Formula & Space group & Method & Remark & Net moment per formula unit [μB] \\
\hline
rock salt titanium mononitride & Fm-3m & DFT-r2SCAN & - & 0.00 \\
Cd2MgS3 & Cmc2_1 & r2SCANh & - & 0.00 \\
C15 Fe2Gd & - & DFT-PBE & - & 3.6 \\
V2Mn3Al & P4/mmm & DFT-r2SCAN & doubtful & 4.15 \\
Sn3GaSr4 & Pmm2 & r2SCAN+rVV10 & - & 0.00 \\
VMnPd6 & P4/mmm & DFT-HSE06 & other calculations of this phase find no net moment & 6.91 \\
Na2NbVN4 & Pc & DFT-r2SCAN & - & 0.00 \\
AgInTe2 & I-42d & r2SCANh & - & 0.00 \\
Pu2AgRb3O9 & P-3m1 & DFT-r2SCAN & - & 0.00 \\
MnK3Cl5 & I4/mcm & HISS & other calculations of this phase find no net moment & 5.00 \\
ScPtP & P63mc & DFT-r2SCAN & - & 0.00 \\
CrMn2Ni & Fm-3m & MS-B86bl & doubtful; another spin order may be lower & 5.67 \\
Pd2SeSCl2 & Cm & r2SCAN+rVV10 & - & 0.00 \\
FeRb2Cl4 & I4/mmm & r2SCAN+U & - & 0.00 \\
Au2Pd3Mn & Cmmm & DFT-r2SCAN & - & 0.00 \\
BaV2PbO6 & P4/mmm & WC & another spin order may be lower & 0.77 \\
Ga2Sc4Fe3Mn3O18 & Cm & r2SCAN+U & the magnetic order is undecided & 9.0 \\
rock salt magnesium selenide & - & DFT-r2SCAN & - & 0.00 \\
Al3MnTi3Ge2 & P-62m & DFT-r2SCAN & - & 0.00 \\
V2La3O7 & I4/mmm & mBEEF & not the ground state & 4.96 \\
NiMgLa4 & F-43m & DFT-r2SCAN & - & 0.00 \\
Ni7Ge4 & Imm2 & DFT-r2SCAN & - & 0.00 \\
SrCuO2 & Cmcm & DFT-PBEsol & - & 0.16 \\
Ga2SrGeSe6 & P1 & HSEsol & - & 0.00 \\
BeZn4HgTe6 & Cm & r2SCAN+rVV10 & - & 0.00 \\
Ba5Sr2Au4 & C2/m & DFT-r2SCAN & - & 0.35 \\
TcPt14LiO16 & P-1 & DFT-r2SCAN & the magnetic order is undecided & 3.97 \\
WV3Ta4Si16 & P222 & DFT-r2SCAN & - & 0.00 \\
MoNa4Se5 & I4 & DFT-r2SCAN & - & 0.00 \\
FeNaSe2 & P1 & r2SCAN+rVV10 & - & 0.00 \\
ZnFeInO4 & P4122 & r2SCAN+U & - & 0.00 \\
BaRb2C4 & P-3m1 & DFT-r2SCAN & - & 0.00 \\